Formula, Space group, Method, r2SCAN band gap before spin-orbit correction [eV]
Ba2Ca2Bi3, C2/m, DFT (r2SCAN), 0.69
rhombohedral francium sodium gallium fluoride Fr₂NaGa₃F₁₂, R-3m, DFT (r2SCAN), 6.48